Compound, Symmetry, Theory, Re(ε) at 633 nm, Imaginary part of the dielectric function at 633 nm
Ir2ScB2, I4/mmm, r2SCAN meta-GGA, 3.9, 13
AlZrMn2, Fm-3m, r2SCAN meta-GGA, -6.2, 12
Ir2RuSc8, C2/m, r2SCAN meta-GGA, 5.5, 18
Ru4Nb3Ta, P4/mmm, r2SCAN meta-GGA, 6.8, 26
Ni6MgSc5, Immm, r2SCAN meta-GGA, -2.4, 7.4
ZnLa6Si2, Immm, r2SCAN meta-GGA, -3.6, 22
G-phase Ni16Ti6Ge7, -, r2SCAN meta-GGA, -2.6, 23
TiPd2Te3, P21/m, r2SCAN+rVV10, 7.9, 14
Fe3Al2Si, P63/mmc, r2SCAN meta-GGA, 6.1, 23
Li2Ca7TlN2, Cmmm, r2SCAN meta-GGA, 0.38, 5.5
Ta4CoNi, P4/mcc, r2SCAN meta-GGA, -1.7, 25
Rh6CaSi3As, P-6m2, r2SCAN meta-GGA, 6.5, 23